First-principles data

Ca₃GeSe₄ [Pmn2₁, No. 31] by r2SCAN+rVV10 → unit cell volume 402.4 Å³, number of atoms in the cell 16
L12 TiIr₃ [Pm-3m, No. 221] by optB88-vdW → unit cell volume (Z = 1) 58.17 Å³
Zr₈V [I4/mmm, No. 139] by DFT (r2SCAN) (remark: not the ground state; doubtful) → cell volume (18 atoms) 395.6 Å³
Fe5Si [P4/mmm] by DFT-PBEsol (remark: doubtful: it relaxed to a cell whose proportions differ from the given one's by over 8%) → unit cell volume (Z = 1) 64.07 Å³
Pd₉Sn₂Sb [P4/mmm, No. 123] by DFT (r2SCAN) → cell volume (12 atoms) 193.0 Å³
BaLa₃As₃S [P4/mmm, No. 123] by DFT (r2SCAN) → unit-cell volume (8 atoms) 244.6 Å³
Ta₆MoRh [Cmmm, No. 65] by r2SCAN+SOC → unit cell volume 271.6 Å³, number of atoms in the cell 16, volume per atom 16.98 Å³
wolframite-type NiMoO4 [P2/c] by DFT-PBEsol → cell volume V 122.9 Å³, number of atoms in the cell 12, volume per atom 10.24 Å³
GeSiO3 [Amm2] by MACE-MPA-0 (machine-learned potential) → unit cell volume (Z = 2) 126.4 Å³
U₃Si₂C₂ [I4/mmm, No. 139] by hybrid DFT (HSE06) (remark: doubtful: it relaxed to a cell whose proportions differ from the given one's by over 8%) → cell volume 233.3 Å³, number of atoms in the cell 14
CsAgHfTe3 [Cmcm] by r2SCAN+rVV10 → cell volume V 789.6 Å³, number of formula units Z 4
Pd₂Cd₅Au [Cmmm, No. 65] by DFT-PBEsol → unit-cell volume 282.2 Å³, number of formula units Z 2, volume per atom 17.64 Å³